Cu3TiS4 (P-43m); r2SCAN; unit cell volume: 161.4 Å³; number of atoms in the cell: 8
Fe$_2$RhTa (#156); r2SCAN; cell volume V (12 atoms): 164.5 Å³
TeZr$_2$ (#12); r2SCAN; unit cell volume (Z = 4): 280.4 Å³
MgO$_6$Sn$_2$Zn (#146); LDA; unit cell volume (hexagonal axes): 331.9 Å³; number of formula units Z: 3
CdS (#152); LDA (remark: doubtful); unit cell volume: 115.4 Å³; number of atoms in the cell: 6
sphalerite-type CdSe; PET-MAD-S 1.6 (machine-learned potential); conventional cell volume: 230.8 Å³; number of formula units Z: 4
Al$_4$Cr$_2$Zr (#139); PBEsol; unit cell volume (14 atoms): 206.1 Å³; volume per atom: 14.72 Å³
AlGaN$_2$ (#8); PET-OMAD-S (machine-learned potential); volume of the conventional unit cell: 174.8 Å³; number of formula units Z: 4
MgO$_6$V$_2$ (#38); r2SCAN; unit-cell volume: 266.8 Å³; number of atoms in the cell: 18
Ca2Rh6B (Fm-3m); r2SCAN; conventional cell volume: 538.7 Å³; number of atoms in the cell: 36; volume per atom: 14.96 Å³
Br$_6$PuSc$_2$ (#12); r2SCAN+rVV10; volume of the conventional unit cell (Z = 2): 505.1 Å³
SnV2O5 (Cmcm); r2SCAN+U+rVV10; volume of the conventional unit cell: 388.8 Å³; number of formula units Z: 4; volume per atom: 12.15 Å³
Co$_2$Sn$_2$Sr (#139); r2SCAN; unit-cell volume (10 atoms): 209.3 Å³; volume per atom: 20.93 Å³
CuInNi$_2$ (#47); SevenNet-0 (machine-learned potential); cell volume V (4 atoms): 53.71 Å³; volume per atom: 13.43 Å³
Fe$_2$Mn$_3$Ni$_2$Pt (#160); r2SCAN (remark: doubtful); cell volume V (hexagonal axes): 317.8 Å³; number of formula units Z: 3; volume per atom: 13.24 Å³
GaIn$_2$O$_6$Sc (#146); PBEsol; conventional cell volume (hexagonal axes): 350.9 Å³; number of atoms in the cell: 30